crystal & symmetry & theory & result \\
\hline
Zn$_{3}$SeTe$_{2}$ & Cmc2$_{1}$, no. 36 & Stillinger-Weber (force field) & conventional cell volume (Z = 4) 635.4 Å³ \\
HfZr$_{2}$NiSi$_{4}$ & Pm, no. 6 & r2SCAN meta-GGA & conventional cell volume 133.1 Å³; number of formula units Z 1 \\
NbReSi & P$\bar{6}$2m, no. 189 & MACE-MPA-0 (machine-learned potential) & conventional cell volume 134.8 Å³; number of atoms in the cell 9 \\
Ti$_{2}$CuAl & Pmmm, no. 47 & PET-MAD-S 1.6 (machine-learned potential) & conventional cell volume (4 atoms) 59.47 Å³; volume per atom 14.87 Å³ \\
PaTaN3 & Pnma & r2SCAN meta-GGA & conventional cell volume (20 atoms) 250.0 Å³; volume per atom 12.50 Å³ \\
potassium hexafluoroaurate (KAuF$_{6}$) & R$\bar{3}$m, no. 166 & optPBE-vdW & conventional cell volume (hexagonal axes, 24 atoms) 373.3 Å³; volume per atom 15.56 Å³ \\
Mg$_{2}$Be$_{3}$S$_{4}$Se & Imm2, no. 44 & HSE06 hybrid DFT & conventional cell volume 358.0 Å³; number of formula units Z 2 \\
Ac$_{3}$MgAlS$_{7}$ & P6$_{3}$, no. 173 & r2SCAN meta-GGA & conventional cell volume (24 atoms) 598.6 Å³ \\